First-principles data

Compound & Symmetry & Case & Theory & Remark & Result \\
\hline
Ca$_{2}$Ni$_{4}$GeSb$_{3}$ & #115 & - & DFT-r2SCAN & - & DOS(E$_{F}$) 0.52 per eV per atom \\
Nb$_{2}$GaN & #194 & - & DFT-r2SCAN & - & formation energy from the elements -0.81 eV/atom \\
NiAs-type ScTe & P63/mmc & compare: elements & DFT-PBEsol & - & V$_{0}$ (PBEsol) 24.54 A^3/atom; PBEsol formation energy -1.231 eV/atom \\
Rh$_{2}$AgZn$_{3}$ & #123 & - & DFT-r2SCAN & - & formation energy from the elements -0.35 eV/atom \\
MnFeAu$_{4}$Ag$_{12}$ & #2 & - & DFT-PBEsol & - & formation energy from the elements 0.05 eV/atom \\
La$_{2}$AgSi$_{3}$ & #44 & - & DFT-r2SCAN & - & average interband ε₂ between 800 and 2500 nm 26 \\
BaZrO$_{3}$ (100) (Pm$\bar{3}$m)/TeO$_{2}$ (101) (P4$_{1}$2$_{1}$2) & - & - & r2SCAN+rVV10 & - & work of separation W$_{sep}$ 1.22 J m⁻²; minimum interfacial distance 2.03 angstrom; interface dipole potential step ΔV -0.482 eV \\
ErNi3Al9 & R32 & (10-10) surface, no spin & DFT-r2SCAN & - & electron work function 4.44 eV \\
TiGe$_{2}$O$_{6}$ & #15 & Ti antisite on the Ge site (TiGe), in the growth regime where the defect forms most readily & r2SCAN with HSE06 band edges & - & formation energy with the Fermi level at midgap 0.17 eV \\
HoMoO4F & P2_1/c & at T = 600 K & DFT-r2SCAN & - & lattice thermal conductivity along the a axis within a single 100 nm grain 1.4 W/m-K; κ$_{L}$ along b in a single 100 nm grain 1.2 W/m-K; lattice thermal conductivity along the c axis within a single 100 nm grain 1.5 W/m-K \\
LaTaN$_{2}$S & #99 & - & DFT-r2SCAN & - & electron effective mass 0.49 m_e \\
Hf$_{10}$Rh$_{4}$Zn & #139 & - & DFT-r2SCAN & - & cell volume per atom 18.8 A^3/atom \\
LaMnSi2 & Cmcm & - & DFT-r2SCAN & - & Re(ε) at 633 nm 3.0; imaginary part of the relative permittivity at 633 nm 21 \\
CaAgZn$_{2}$Al$_{2}$ & #164 & - & DFT-r2SCAN & - & perceptual lightness L* 85; a* coordinate in CIELAB color space -1; colour coordinate b* 8; CIE 1976 a,b chroma 8 \\
SrGa$_{3}$Al$_{4}$ & #123 & - & DFT-r2SCAN & - & cell volume per atom 20.1 A^3/atom \\
BaSe2O5 & C2/c & - & DFT-r2SCAN & - & E$_{g}$ (r2SCAN, no SOC) 3.43 eV \\
AuInSb & #107 & - & DFT-r2SCAN & - & formation energy from the elements 0.10 eV/atom \\
Co$_{2}$Pd$_{2}$Pt & #107 & - & DFT-HSE06 & - & density of electronic states g(E) within roughly 0.2 eV on either side of the Fermi level 0.421 states/eV per atom; spin polarisation of the electronic states near the Fermi level -40.49 %; maximum spin magnetic moment on a single atom 2.224 μB \\
amorphous Al$_{2}$Hf$_{2}$O$_{7}$/InGaAs$_{2}$ interface & - & - & r2SCAN with hybrid band edges, after melting in r2SCAN & this method failed its lab check & conduction-band offset ΔE$_{c}$ (barrier for electrons) 3.178 eV; valence-band offset ΔE$_{v}$ (barrier for holes) 2.944 eV \\
LaRu$_{2}$GeSi & #107 & - & SCAN & - & density of electronic states g(E) within roughly 0.2 eV on either side of the Fermi level 0.414 states/eV per atom \\
MgPt2Ag & P4/mmm & - & DFT-r2SCAN & - & second-order elastic constant C$_{11}$ 214 GPa; second-order elastic constant C$_{12}$ 138 GPa; second-order elastic constant C$_{13}$ 131 GPa; second-order elastic constant C$_{33}$ 215 GPa; second-order elastic constant C$_{44}$ 81.1 GPa; second-order elastic constant C$_{66}$ 95.1 GPa \\
PbTe (100) (Fm$\bar{3}$m)/CdSe (11$\bar{2}$0) (P6$_{3}$mc) junction & - & - & r2SCAN+rVV10 with HSE06 band edges & - & valence band offset of PbTe with respect to CdSe 0.99 eV \\
cesium hexachlorotungstate(V) & #148 & - & r2SCAN+U+rVV10 & - & m* of holes parallel to the (001) plane 39 m_e; hole mass parallel to the c-axis 47 m_e \\
stannite Cu$_{2}$ZnSiTe$_{4}$ & - & neutral Si monovacancy (VSi) & r2SCAN+rVV10 & - & vacancy-induced change in total magnetic moment 0.00 μB \\